Computed values

We ran r²SCAN on W4Mn3Cr5Ge2Si2 in Fmm2 and found that its volume of the unit cell is 849.7 Å³, its number of formula units Z is 4 and its volume per atom is 13.28 Å³.

We ran MACE-MPA-0 (machine-learned potential) on In2Al4N3As3 in P3m1, trigonal and found that its cell volume is 218.6 Å³, its number of formula units Z is 1 and its volume per atom is 18.22 Å³.

When Pd3Bi2S2 in C2/m, monoclinic is calculated with r²SCAN+rVV10, the unit cell volume (28 atoms) is 582.7 Å³ and the volume per atom is 20.81 Å³.

When PbMgSe2 in P-6m2, hexagonal is calculated with r²SCAN+rVV10, the volume of the unit cell is 265.4 Å³ and the number of atoms in the cell is 8.

When LuH2Cl in R-3m, rhombohedral is calculated with optPBE-vdW, the cell volume (hexagonal axes) is 332.0 Å³ and the number of formula units Z is 6.

When Tl2Cr9MoS16 in P-1 is calculated with r²SCAN, the volume of the conventional unit cell is 527.8 Å³ and the number of formula units Z is 1.

When CoNiSn in P-62m, hexagonal is calculated with PBEsol, the unit cell volume (Z = 3) is 122.2 Å³.

We ran r²SCAN on SmYMn2AlGe2Si in Amm2 and found that its unit cell volume (Z = 2) is 307.7 Å³.

We ran PBEsol on Pb4SSeTe2 in Fmmm and found that its unit-cell volume is 1933 Å³, its number of formula units Z is 8 and its volume per atom is 30.21 Å³.

We ran WC on Sr2WAlO6 in Fm-3m, cubic and found that its cell volume V is 462.5 Å³ and its number of atoms in the cell is 40.

When tantalum(IV) telluride (TaTe2) in R3m, rhombohedral is calculated with r²SCAN+D3(BJ), the volume of the conventional unit cell (hexagonal axes, 9 atoms) is 244.1 Å³ and the volume per atom is 27.12 Å³.

We ran r²SCAN+D4 on Pt3AsTe in R-3m, rhombohedral and found that its cell volume (hexagonal axes) is 584.7 Å³, its number of atoms in the cell is 30 and its volume per atom is 19.49 Å³.

When Mn3Sb2 in R-3m, rhombohedral is calculated with r²SCAN (remark: doubtful), the unit cell volume (hexagonal axes) is 590.0 Å³ and the number of atoms in the cell is 30.

When K3Cu4F12 in P4/mmm is calculated with r²SCAN, the cell volume V is 246.2 Å³ and the number of atoms in the cell is 19.

We ran PET-OMAD-S (machine-learned potential) on Ge4S2SeTe in Cm, monoclinic and found that its unit cell volume is 353.7 Å³ and its number of formula units Z is 2.

When Cs2Pt3Se4 in Fmmm, orthorhombic is calculated with PBEsol, the volume of the conventional unit cell (Z = 4) is 1034 Å³ and the volume per atom is 28.73 Å³.

We ran PET-OMat-S (machine-learned potential) on Hf2Ni2GaBi in I-42d, tetragonal and found that its unit cell volume is 446.7 Å³ and its number of atoms in the cell is 24.

When ScTaAl4 in F-43m, cubic is calculated with vdW-DF-cx, the unit cell volume (24 atoms) is 396.6 Å³.

When In3Al2As5 in R3m is calculated with GFN1-xTB (tight binding), the volume of the unit cell (hexagonal axes, 30 atoms) is 747.2 Å³ and the volume per atom is 24.91 Å³.

When Zr2Nb6In in I4/mmm is calculated with r²SCAN, the conventional cell volume is 351.7 Å³ and the number of formula units Z is 2.

We ran PBEsol on AuAg2Sn in P3m1 and found that its unit cell volume is 75.28 Å³, its number of atoms in the cell is 4 and its volume per atom is 18.82 Å³.

We ran B3LYP on orthorhombic perchlorate of potash and found that its unit cell volume is 389.8 Å³ and its number of atoms in the cell is 24.

We ran r²SCAN0 on strontium difluoride (SrF2) in P-62m, hexagonal and found that its volume of the conventional unit cell (9 atoms) is 129.2 Å³.

We ran HSE06 on Nb5VIn2 in I4/mmm, tetragonal and found that its cell volume is 290.4 Å³ and its number of atoms in the cell is 16.